DFT results

Q: What does DFT-r2SCAN give for Cu4ZrYSi4 (P4/mmm)?
A: The colour CIELAB (L*) is 78, the colour CIELAB (a*) is -1, the colour CIELAB (b*) is 4 and the colour CIELAB (C*) is 4.